| Formula | Symmetry | Theory | Result |
|---|---|---|---|
| ThTi2O6 | P-31m | HSE06 | volume of the unit cell 112.0 Å³; number of formula units Z 1 |
| Tl2HfZrS4Cl2 | Pm, #6 | r²SCAN+SOC | volume of the unit cell 267.0 Å³; number of formula units Z 1 |
| Ta5MoPt2 | P-4m2 | PBEsol | volume of the unit cell (8 atoms) 133.2 Å³ |
| delafossite silver indium oxide | R-3m, #166 | r2SCAN | volume of the unit cell (hexagonal axes) 177.7 Å³; number of formula units Z 3 |
| Ca2(CO3)F2 | Ama2, #40 | PBE | volume of the unit cell 422.4 Å³; number of formula units Z 4 |
| K2GaScO4 | P2/m, #10 | LDA | volume of the unit cell (8 atoms) 98.86 Å³; volume per atom 12.36 Å³ |
| Ga4GeSb2Se | I-42m | PBEsol | volume of the unit cell 417.6 Å³; number of atoms in the cell 16 |
| SrAu2Ga5 | C2/m, #12 | r2SCAN | volume of the unit cell 321.1 Å³; number of atoms in the cell 16 |
| Ga2HfF6 | R-3 | r²SCAN+rVV10 | volume of the unit cell (hexagonal axes) 446.3 Å³; number of atoms in the cell 27 |
| Nb4Ru5Ir | P-1, #2 | r²SCAN+SOC | volume of the unit cell (10 atoms) 154.5 Å³; volume per atom 15.45 Å³ |
| Cu2BiBSe4 | Ama2, #40 | PBEsol | volume of the unit cell (32 atoms) 687.9 Å³; volume per atom 21.50 Å³ |
| SrMg6Si4 | R-3c, #167 | r2SCAN | volume of the unit cell (hexagonal axes, 66 atoms) 1420 Å³; volume per atom 21.51 Å³ |